Calculated properties

| formula | space group | theory | result |
|---|---|---|---|
| Cs5AuCl4 | C2/m, #12 | r2SCAN meta-GGA | volume of the unit cell (Z = 2) 877.9 Å³; volume per atom 43.90 Å³ |
| PdCu2Al | F-43m | PET-MAD-S 1.6 (machine-learned potential) | volume of the unit cell (Z = 4) 206.9 Å³ |
| ZrRhPdZn | F-43m, #216 | r2SCAN meta-GGA | volume of the unit cell (Z = 4) 253.3 Å³ |
| RbLiPaBr6 | P-31c, #163 | r2SCAN+rVV10 | volume of the unit cell (Z = 2) 654.1 Å³ |